At the DFT (r2SCAN) level, HfV₃N₂ (Amm2) shows a cell volume V (Z = 2) of 140.6 Å³.
According to DFT (PBEsol), MnFe5PtPd (Amm2) has a unit cell volume (Z = 2) of 201.8 Å³.
According to OFR2, Rh2Sb (Fm-3m) has a cell volume of 213.2 Å³ and a number of atoms in the cell of 12.
At the rev-vdW-DF2 level, TaW₆Nb (P4/mmm) shows a unit cell volume of 130.3 Å³ and a number of formula units Z of 1.
According to DFT (r2SCAN), Pt₄AgZn₅ (P4/mmm) has a volume of the unit cell of 144.6 Å³ and a number of atoms in the cell of 10.
At the DFT (PBEsol) level, alpha-Zr₂N₂S shows a cell volume (5 atoms) of 70.82 Å³.
According to MACE-MPA-0 (machine-learned potential), Ni2AlB2 (Cmmm) has a conventional cell volume of 92.70 Å³, a number of atoms in the cell of 10 and a volume per atom of 9.270 Å³.
According to rVV10, ZnAlGaSiAs4 (I-4) has a unit cell volume (16 atoms) of 371.9 Å³ and a volume per atom of 23.25 Å³.
According to r²SCAN+SOC, Sr₂Cu₂InSi (P4mm) has a unit cell volume of 143.9 Å³ and a number of atoms in the cell of 6.
At the r²SCAN+rVV10 level, Na₃MgIn₃Br₈ (R3̄m) shows a unit-cell volume (hexagonal axes) of 1404 Å³ and a number of atoms in the cell of 45.
At the r²SCAN+D3(BJ) level, Ti₂VMoC₄ (C2/m) shows a unit cell volume of 155.5 Å³ and a number of atoms in the cell of 16.
At the DFT (PBEsol) level, Mg3ZnS2Se2 (Fmm2) shows a cell volume of 747.8 Å³ and a number of formula units Z of 4.
According to hybrid DFT (HSE06), In₆Al₂N₅As₃ (Cm) has a unit cell volume of 572.0 Å³, a number of atoms in the cell of 32 and a volume per atom of 17.87 Å³.
According to DFT-LDA, Pt₂Cu₃ (C2/m) has a cell volume (Z = 2) of 127.0 Å³.
According to DFT (PBE), Tm₂RhSn₂ (C2/m) has a cell volume of 471.8 Å³, a number of atoms in the cell of 20 and a volume per atom of 23.59 Å³.
According to EAM (force field), Al₂Ti (Immm) (remark: doubtful: it relaxed to a cell whose proportions differ from the given one's by over 8%) has a unit cell volume (Z = 2) of 103.8 Å³ and a volume per atom of 17.30 Å³.